Simulation summary

ordered AgScS₁.₅Se₀.₅ [No. 5], +1% biaxial strain in the (001) plane | r2SCAN | longest Se–X distance (X = first-shell neighbor): 2.692 Å | perpendicular strain ε⊥ along the (001) normal: -1.541 %